ZnGaAlO₄ in C2/m
functional: r²SCAN
net moment: 0.00 μB/formula unit

RuIr₄ in I4/m
functional: r²SCAN
magnetic moment: 0.00 μB/formula unit

CsCo₅S₄ in C2/m
functional: r²SCAN
magnetic moment per formula unit: 3.27 μB

CdGa₂S₄ in P4̄2c
functional: r²SCAN
total spin moment: 0.00 μB/formula unit

Pt₁₅RuS₁₆ in I4̄
functional: r²SCAN
net magnetic moment: 0.00 μB/formula unit

ZrSnO₄ in P4̄2₁m
functional: HSE
total spin moment: 0.00 μB per formula unit

LiY₄Zn₃ in I4/mmm
functional: r²SCAN
total magnetic moment: 0.00 μB/formula unit

MoPoCl₂ in Cm
functional: r²SCAN+U+rVV10
magnetic moment: 0.00 μB per formula unit

ZnNi2O4 in I41/a
functional: r²SCAN+U
magnetic moment: 2.00 μB per formula unit

KNaMnO2 in Cccm
functional: r²SCAN
total spin moment per formula unit: 0.00 μB

MnNiAs in P6₃/mmc
functional: r²SCAN
net moment: 4.07 μB per formula unit

Rb₂FeNiF₆ in R3m
functional: r²SCAN
remark: another spin order may be lower
net moment: 2.0 μB/formula unit

MnTe in P4₂/mnm
functional: GGA-PBEsol
remark: not the ground state
net moment per formula unit: 4.90 μB

In₃CrF₆ in Pnnm
functional: r²SCAN+U
remark: the magnetic order is undecided
magnetic moment per formula unit: 3.0 μB

CuMg(OH)₄ in C2/c
functional: r²SCAN+U+rVV10
total magnetic moment: 0.00 μB per formula unit

TlCa₂SbTe₄ in Cmmm
functional: rev-vdW-DF2
magnetic moment: 0.00 μB/formula unit

Ce₂NiPtSn₂ in Pmc2₁
functional: r²SCAN
remark: the magnetic order is undecided
magnetic moment: 0.00 μB per formula unit

Zn3CrAlO6 in R3m
functional: PBE+U
remark: another spin order may be lower
total spin moment: 3.00 μB per formula unit

Ti3NiC in Cmcm
functional: r²SCAN
net moment: 0.00 μB per formula unit

SrCuMn₂F₈ in Cmmm
functional: HSE
remark: doubtful; another spin order may be lower
total magnetic moment per formula unit: 9.0 μB

TiBe3Cd4Sn8P16 in I-4
functional: r²SCAN
total magnetic moment per formula unit: 0.00 μB

Rh₈Ni₆SnGe in Cmmm
functional: GGA-PBEsol
remark: doubtful; another spin order may be lower
net moment: 2.66 μB per formula unit

CoNi₈ in I4/mmm
functional: r²SCAN+rVV10
magnetic moment: 7.80 μB per formula unit

Ca2Cd2P2Te in R-3m
functional: r²SCAN+rVV10
total spin moment: 0.00 μB per formula unit